Computed values

Crystal	Symmetry	Case	Method	Result
KEu2F8	C2/m	-	r²SCAN	volume 14.5 Å³ per atom
CsLiHgS2	Cmme	interstitial sulfur	r²SCAN+rVV10 with HSE06 band edges	number of unpaired electrons in the +2 charge state 0.00; number of unpaired electrons in the +1 charge state 1; number of unpaired electrons in the 0 charge state 0.00; number of unpaired electrons in the -2 charge state 0.00
Sc3TiTa4C8	R-3m	-	r²SCAN	ΔE vs. competing phases 5 meV atom⁻¹
Na2Mg2BiAs	P4mm	-	r²SCAN+rVV10	Vzz(Mg) -0.34 ×10²¹ V/m²; electric field gradient asymmetry η at the magnesium nucleus 0.56; Mg quadrupolar coupling magnitude 1.64 MHz; highest pure quadrupole resonance frequency of magnesium 0.468 MHz; Vzz(Bi) 18.4 ×10²¹ V/m²; electric field gradient asymmetry η at the bismuth nucleus 0.00